Computed values

At the HSE06 level, Ag5Ge (Amm2) shows a unit cell volume of 211.5 Å³ and a number of atoms in the cell of 12.